Simulation summary

formula, space group, method, remark, result
ZrCu6Si2, P4/mmm, DFT (r2SCAN), -, cell volume 117.5 Å³; number of atoms in the cell 9
BSb, "F-43m, no. 216", CHGNet 0.3.0 (machine-learned potential), -, cell volume 146.9 Å³; number of atoms in the cell 8
W4GaC2As, P-6m2, DFT-PBEsol, -, cell volume (Z = 1) 105.4 Å³; volume per atom 13.17 Å³
SnCaO3, "R3m, no. 160", rigid-ion Morse (force field), -, cell volume (hexagonal axes) 194.6 Å³; number of atoms in the cell 15
NbW3, P4/mmm, DFT (r2SCAN), -, cell volume (Z = 1) 65.30 Å³
AlAuY2, "P4/mmm, no. 123", DFT (r2SCAN), -, cell volume (4 atoms) 93.84 Å³
CuSc2KO4, "C2/m, no. 12", DFT-PBEsol, -, cell volume 213.4 Å³; number of atoms in the cell 16
MnCo3NiAg5O10, "C2, no. 5", r2SCAN+U, -, cell volume (Z = 2) 449.6 Å³
tetragonal MoSi2, -, DFT-PBE, -, cell volume (Z = 2) 81.48 Å³
GaAlS2, "Cm, no. 8", PET-OMat-S+D3(BJ) (machine-learned potential), -, cell volume 519.0 Å³; number of formula units Z 6
TiGeO4, "P-4m2, no. 115", DFT-PBEsol, -, cell volume 58.24 Å³; number of atoms in the cell 6
Nb2ZrHfO8, "Pmm2, no. 25", DFT-PBEsol, -, cell volume (12 atoms) 124.8 Å³; volume per atom 10.40 Å³
MgCu2-type Al2Sr, -, DFT-PBEsol, -, cell volume (24 atoms) 552.0 Å³; volume per atom 23.00 Å³
MgCd3Zn2Te6, Cm, DFT-PBEsol, -, cell volume (24 atoms) 767.0 Å³; volume per atom 31.96 Å³
HgCd2S2Se, "Cm, no. 8", DFT (r2SCAN), -, cell volume 320.4 Å³; number of formula units Z 2; volume per atom 26.70 Å³
Mo3NbS7Se, "P3m1, no. 156", GFN1-xTB (tight binding), doubtful: it relaxed to a cell whose proportions differ from the given one's by over 8%, cell volume (Z = 1) 210.6 Å³
Hf2VN2, C2/m, SevenNet-0 (machine-learned potential), -, cell volume 254.5 Å³; number of formula units Z 4
zinc blende GaSb, -, PBE+SOC, -, cell volume 240.4 Å³; number of formula units Z 4
Y5C, "P63/mmc, no. 194", DFT (r2SCAN), -, cell volume 342.7 Å³; number of formula units Z 2
MoTi2Zr2C4, "Cm, no. 8", DFT (r2SCAN), -, cell volume (18 atoms) 225.9 Å³
Ru2Gd, "P63/mmc, no. 194", r2SCAN+D3, -, cell volume 211.6 Å³; number of formula units Z 4; volume per atom 17.63 Å³
GaVO3, "P63/mmc, no. 194", DFT (r2SCAN), -, cell volume 103.9 Å³; number of atoms in the cell 10; volume per atom 10.39 Å³
NiLa, "Cmcm, no. 63", LAK, -, cell volume 197.2 Å³; number of formula units Z 4
Na2VSiO5, P4/nmm, r2SCAN+U, -, cell volume 209.3 Å³; number of formula units Z 2